Computed values

crystal	symmetry	system	theory	remark	result
β-Cs2I4O11	-	V_O, reduced coordinates (0.4, 0.03, 0.61), position 4e	r²SCAN with HSE06 band edges	further charges may be stable	ε(2+/0) − Ev 1.90 eV; Ec − ε(2+/0) 2.43 eV
CuK2Sb	Cmcm	-	HSEsol	-	calculated bandgap 1.7 eV
BCa2N3Sr	P4/mmm	-	r²SCAN + SOC	-	r2SCAN band gap with spin-orbit coupling 0.46 eV
Al2MgSe4	R-3m	Al_i	r²SCAN+rVV10 with HSE06 band edges	further charges may be stable	ε(3+/2+) − Ev 0.53 eV; Ec − ε(3+/2+) 1.55 eV; ε(2+/+) − Ev 0.68 eV; Ec − ε(2+/+) 1.41 eV; ε(+/0) − Ev 2.04 eV; Ec − ε(+/0) 0.04 eV